| formula | space group | system | functional | remark | result |
|---|---|---|---|---|---|
| In2Te | C2/m, #12 | (001) facet, 6.2 Å film | hybrid DFT (HSE06) | doubtful | N(E) within ~0.2 eV of E_F 0.343 states/eV per atom |
| Rb3KMn2Cl9 | P-3m1, #164 | - | r²SCAN+U+rVV10 | - | magnetisation μ_0M 0.25 T; degree of spin polarisation at the Fermi energy 100 % |
| Ag2GeSe2S | Cmc21 | - | r²SCAN+rVV10 shifted to the HSE06 gap | - | calculated absorption onset relative to the band gap 0.31 eV; direct absorption onset at α = 10 μm⁻¹ 2.08 eV; absorption coefficient at 589 nm from direct transitions 11 per μm; ideal solar conversion efficiency of a 0.5 micron thick PV cell without phonon-assisted absorption 23.5 % |
| Er2CuB4O10 | P21/c | - | hybrid DFT (HSE06) | - | electronic contribution to the dielectric constant 3.46; refraction index 1.86; double refraction 0.053; below-gap reflectance 0.090; optical polarizability 16.3 Å³ per formula unit |
| Rb2LiMnCl6 | P-3m1, #164 | - | r²SCAN+U+rVV10 | - | formation energy relative to the convex hull 11 meV atom⁻¹ |
| TiVO4 | P21/m, #11 | (010) facet, 3.7 Å film | DFT (r2SCAN) | - | calculated band gap E_g 0.42 eV |
| Ta2Tl | I4/mmm, #139 | - | HISS | - | wavenumber of the lowest-lying optical phonon at the Brillouin zone centre (negative if imaginary) 116.0 cm⁻¹ |
| TiWNi14 | P4/mmm | - | r²SCAN with spin–orbit coupling | - | W orbital moment for magnetization along the c axis 0.004 μB; μ_orb of W (spins ∥ a) -0.002 μB |
| VRh5 | Cmmm, #65 | - | DFT (r2SCAN) | - | small-sphere absorption in water over the 400–700 nm range 5.9 μm²/μm³; small-sphere absorption in water over the 700–1350 nm range 1.7 μm²/μm³ |
| SrSn2F6 | C2/c | - | DFT (r2SCAN) | - | density-of-states mass of conduction electrons 2.6 m_e; effective DOS N_c (T = 300 K) 1e+20 per cm³; ΔE to next CB 0.09 eV; effective hole mass 2.9 m_e; m*_DOS,h 5.4 m_e; VB effective density of states at 300 K 3.2e+20 per cm³ |
| Pa2VS6 | C2/m, #12 | - | r²SCAN+rVV10 | - | calculated smallest valence-to-conduction band separation at the same k-point 0.52 eV; bandgap calculated with spin–orbit coupling (SOC) 0.44 eV |
| Pd2Pt5P2 | P-1, #2 | - | DFT (r2SCAN) | - | DOS at the Fermi level (SOC included) 0.50 per eV per atom |
| CdZn3Te4 | Pmm2 | - | hybrid DFT (HSE06) | - | calculated largest E_g near the Fermi energy 1.944 eV; calculated energy separation between the highest filled and lowest empty states 1.944 eV |
| gold(I) bromide (AuBr) | P42/ncm, #138 | - | r²SCAN+rVV10 | - | ab-plane hole mass 0.49 m_e; hole eff. mass (c direction) 12 m_e |
| Sr2IrPd3Sn4 | P-4m2, #115 | (101) facet, top layer PdSn, then PdSn and PdSn | DFT (r2SCAN) | - | vacuum work function 4.52 eV |
| KYO2 | R-3m, #166 | at 600 K | DFT (r2SCAN) | - | lattice thermal conductivity κ_L 4.1 W m-1 K-1; lattice thermal conductivity without isotope scattering 4.1 W m-1 K-1; lattice thermal conductivity at a grain size of 100 nm 3.4 W m-1 K-1; phononic thermal diffusivity 1.7 mm²/s; volumetric specific heat at constant volume 2.48 MJ/(m³ K); heat-capacity-weighted mean anharmonic linewidth relative to frequency (%) 4.1 |